Computed values

compound, space group, method, result
Ca2MnVO6, P4/mmm, PET-OMat-S (machine-learned potential), unit-cell volume 112.6 Å³; number of atoms in the cell 10
Ba5Mg, C2/m, DFT (r2SCAN), unit-cell volume 694.7 Å³; number of formula units Z 2; volume per atom 57.89 Å³